DFT results

## intermetallic Zr2AuZn6 (space group P-3m1)
r2SCAN results
resistivity times mean free path along worst axis: 13.8 ×10⁻¹⁶ Ω m²

## intermetallic Sr2ZnGa2 (space group C2/m)
r2SCAN results
resistivity times mean free path along worst axis: 37.2 ×10⁻¹⁶ Ω m²

## intermetallic Ca6Ag5In (space group Cmmm)
r2SCAN results
resistivity times mean free path along worst axis: 17.1 ×10⁻¹⁶ Ω m²

## Ta5W4Mn (space group P4/mmm)
r2SCAN results
resistivity times mean free path along worst axis: 13.5 ×10⁻¹⁶ Ω m²

## niobium gold zinc carbide Nb4AuZnC2 (space group P-6m2)
r2SCAN results
resistivity times mean free path along worst axis: 19.0 ×10⁻¹⁶ Ω m²

## intermetallic LaPd2In (space group P63/mmc)
r2SCAN results
resistivity times mean free path along worst axis: 22.8 ×10⁻¹⁶ Ω m²

## lanthanum rhodium gallium boride La2Rh5GaB2 (space group P4/mbm)
r2SCAN results
resistivity times mean free path along worst axis: 23.1 ×10⁻¹⁶ Ω m²

## AsCHfNb (space group P63mc)
r2SCAN results
resistivity times mean free path along worst axis: 50.2 ×10⁻¹⁶ Ω m²